We ran r²SCAN+rVV10 on C18H12CuS12 (P-1) and found that its unit cell volume is 534.9 Å³ and its number of formula units Z is 1. We ran r2SCAN meta-GGA on AsIr4Sb3Te4 (P1, triclinic) and found that its unit cell volume (Z = 1) is 261.3 Å³. When F2S2Sr2Zn (P-4m2, tetragonal) is calculated with HSE06 hybrid DFT, the unit cell volume (Z = 1) is 134.7 Å³. We ran rev-vdW-DF2 on Se4TaW (P-6m2, hexagonal) and found that its unit cell volume is 127.6 Å³ and its number of atoms in the cell is 6. We ran SevenNet-l3i5 (machine-learned potential) on NbRu3Si2 (P4/mmm, tetragonal) and found that its unit cell volume (6 atoms) is 84.68 Å³. We ran GGA-PBEsol on Hg3S8Zn5 (P3m1, trigonal) and found that its unit cell volume (16 atoms) is 341.8 Å³. We ran HSE06 hybrid DFT on F6K2Ti (Fm-3m, cubic) and found that its unit cell volume (Z = 4) is 600.8 Å³. We ran GGA-PBEsol on MgTi5 (P-6m2) and found that its unit cell volume is 104.8 Å³, its number of atoms in the cell is 6 and its volume per atom is 17.46 Å³. When Fe4CoNi2 (Fmm2) is calculated with r2SCAN meta-GGA, the unit cell volume is 316.0 Å³ and the number of formula units Z is 4. We ran EAM (force field) on Al (Fm-3m) and found that its unit cell volume (4 atoms) is 66.43 Å³ and its volume per atom is 16.61 Å³. When Nb2RhSi2 (P4/mbm) is calculated with GGA-PBEsol, the unit cell volume (Z = 2) is 147.2 Å³. When GaPt4Si (P4/mmm, tetragonal) is calculated with WC, the unit cell volume is 94.76 Å³ and the number of atoms in the cell is 6. When Br4CsTl (I41/a, tetragonal) is calculated with r²SCAN+rVV10, the unit cell volume is 973.4 Å³ and the number of atoms in the cell is 24. When Cd5S6Zn (R3, rhombohedral) is calculated with Stillinger-Weber (force field), the unit cell volume (hexagonal axes, 36 atoms) is 862.3 Å³. When Al3NiPt2Ti3 (P-62m, hexagonal) is calculated with GGA-PBEsol, the unit cell volume is 133.8 Å³ and the number of formula units Z is 1. When CaY2Pt2Au (I4mm) is calculated with MS-B86bl, the unit cell volume is 531.0 Å³, the number of atoms in the cell is 24 and the volume per atom is 22.12 Å³. We ran PET-OMAD-S (machine-learned potential) on As2CaCd2 (P-3m1, trigonal) and found that its unit cell volume is 117.3 Å³, its number of atoms in the cell is 5 and its volume per atom is 23.47 Å³. We ran r²SCANh on scheelite-type BaMoO4 and found that its unit cell volume (24 atoms) is 400.6 Å³. We ran GGA-PBEsol on Al3C3Zn (R3m, rhombohedral) and found that its unit cell volume (hexagonal axes) is 244.8 Å³, its number of formula units Z is 3 and its volume per atom is 11.66 Å³. When Au4Ba2InSn3 (P-4m2, tetragonal) is calculated with r2SCAN meta-GGA, the unit cell volume (Z = 1) is 262.7 Å³. When AlCNb2 (R3m, rhombohedral) is calculated with GGA-PBEsol, the unit cell volume (hexagonal axes) is 171.9 Å³ and the number of atoms in the cell is 12. When Ba3HfO9Zr2 (P4/mmm, tetragonal) is calculated with GGA-PBE, the unit cell volume is 226.2 Å³ and the number of formula units Z is 1. When Cr4ZrSe8 (P-3m1) is calculated with SevenNet-0 (machine-learned potential), the unit cell volume is 277.4 Å³ and the number of atoms in the cell is 13. When Bi7Cl8O8Pb (P4mm, tetragonal) is calculated with HSE06+D3, the unit cell volume is 432.5 Å³ and the number of atoms in the cell is 24.